First-principles data

| crystal | symmetry | case | functional | remark | result |
|---|---|---|---|---|---|
| MgCdGe2As4 (110) surface | I-4 | outermost layer As, subsurface MgGe, from the bulk band edges | HSE | - | VBM depth below vacuum 5.23 eV |
| Be2Sn2As3P | C2 | O on P's site | r2SCAN with HSE06 band edges | further charges may be stable | ZPL of the conduction-band-to-defect transition (initial charge state +1) 1.14 eV; reorganisation energy λ for electron capture by a centre of charge +1 0.34 eV; ⟨ħω⟩ (e⁻ capture, initial q = +1) 28 meV; Huang–Rhys factor (lower bound) for electron capture in the +1 charge state 11.9; classical electron capture barrier for charge state +1 0.49 eV; photoluminescence peak energy for radiative recombination of a conduction-band electron with the defect in charge state +1 0.81 eV |